Ag4SbS5 [I4/m, #87]
functional: r²SCAN
elastic constant (C16): 3.9 GPa

BaB2S4 [Cc]
functional: r²SCAN
elastic constant (C46): -3.1 GPa

NbVB3 [Cmcm]
functional: r²SCAN
elastic constant (C44): 231 GPa
elastic constant (C55): 273 GPa
elastic constant (C66): 229 GPa

Sr2AlSi2 [C2/m]
functional: r²SCAN
elastic constant (C44): 41.9 GPa
elastic constant (C55): 33.8 GPa
elastic constant (C66): 33.0 GPa
elastic constant (C15): -5.5 GPa
elastic constant (C25): -1.8 GPa
elastic constant (C35): -21.7 GPa